CoFe in P-6m2; DFT (LDA); volume of the conventional unit cell 19.26 Å³; number of formula units Z 1; volume per atom 9.631 Å³
Ba₄P₂FBr in P2/m, monoclinic; DFT (r2SCAN); volume of the conventional unit cell 274.0 Å³; number of formula units Z 1
AgSbSe in Pnma; DFT (r2SCAN); volume of the conventional unit cell (12 atoms) 354.3 Å³; volume per atom 29.53 Å³
La2LuSe3 in P-3m1; r2SCAN+rVV10; volume of the conventional unit cell (6 atoms) 155.3 Å³
tolovkite (IrSbS) in P2₁3, cubic; hybrid DFT (HSE06); volume of the conventional unit cell (12 atoms) 219.8 Å³; volume per atom 18.31 Å³
Zn₂SrSb₂ in P3̄m1, trigonal; DFT (r2SCAN); volume of the conventional unit cell 136.1 Å³; number of formula units Z 1
PtRh₂ScB in P4/mmm, tetragonal; OFR2; volume of the conventional unit cell (5 atoms) 69.74 Å³
Al₂CrMo₃C₂ in P3m1, trigonal; DFT (PBEsol); volume of the conventional unit cell 100.0 Å³; number of atoms in the cell 8